DFT results

Compound & Space group & lab value & Theory & Result \\
\hline
trigonal Ge$_{2}$Sb$_{2}$Te$_{5}$ & - & density = 6.35 g/cm³ (trigonal, single crystal, X-ray density) & r2SCAN+rVV10 & density ρ 6.34 g/cc; cohesive energy 3.00 eV atom⁻¹ \\
orthorhombic AuNaS & Fddd & - & r²SCAN & density ρ 6.13 g/cc; cohesive energy 3.27 eV atom⁻¹ \\
cubic CrZn$_{3}$Te$_{4}$ & I2$_{1}$3 & - & r²SCAN & density ρ 5.42 g/cc; E$_{hull}$ (compound itself excluded from the hull) 78 meV/atom; cohesive energy 2.57 eV atom⁻¹; density of states at the Fermi energy 0.26 per eV per atom \\
monoclinic PbGe$_{4}$O$_{9}$ & C2 & PbGe4O9 (otjisumeite): density = 5.77 g/cm³ (single crystal, calculated from X-ray cell) & r²SCAN & density ρ 5.97 g/cc; E$_{hull}$ (compound itself excluded from the hull) 19 meV/atom; cohesive energy 4.87 eV atom⁻¹ \\
triclinic KSO$_{4}$ & P-1 & density = 2.477 g/cm³ (triclinic) & r2SCAN+rVV10 & density ρ 2.60 g/cc; E$_{hull}$ (compound itself excluded from the hull) 77 meV/atom; cohesive energy 4.19 eV atom⁻¹ \\
orthorhombic InS & Pnma & InS (Pnnm): density = 5.18 g/cm³ & r2SCAN+rVV10 & density ρ 4.70 g/cc; cohesive energy 3.55 eV atom⁻¹ \\
hexagonal Al$_{3}$LaC$_{3}$ & P6$_{3}$/mmc & - & r²SCAN & density ρ 4.52 g/cc; E$_{hull}$ (compound itself excluded from the hull) 39 meV/atom; cohesive energy 5.63 eV atom⁻¹; density of states at the Fermi energy 0.06 per eV per atom \\
tetragonal Cs$_{2}$Po & P4$_{2}$/mnm & - & r2SCAN+rVV10 & density ρ 3.52 g/cc; E$_{hull}$ (compound itself excluded from the hull) 169 meV/atom; cohesive energy 2.30 eV atom⁻¹ \\
(SOCl2)(POCl3) & P1 & - & r2SCAN+D4 & density ρ 2.02 g/cc; E$_{hull}$ (compound itself excluded from the hull) 9 meV/atom \\
cubic Fe$_{3}$Cu$_{5}$S$_{6}$Cl$_{2}$ & I-43m & - & r²SCAN & density ρ 4.24 g/cc; E$_{hull}$ (compound itself excluded from the hull) -10 meV/atom; cohesive energy 3.93 eV atom⁻¹ \\
tetragonal Ir$_{5}$TaP & P4/mmm & - & r²SCAN & density ρ 19.02 g/cc; E$_{hull}$ (compound itself excluded from the hull) -5 meV/atom; cohesive energy 7.35 eV atom⁻¹; density of states at the Fermi energy 0.39 per eV per atom \\
tetragonal Pt$_{4}$OsFe$_{2}$Mn$_{3}$ & P4/mmm & - & GGA-PBE & density ρ 14.65 g/cc; E$_{hull}$ (compound itself excluded from the hull) 39 meV/atom; cohesive energy 5.50 eV atom⁻¹; density of states at the Fermi energy 0.38 per eV per atom \\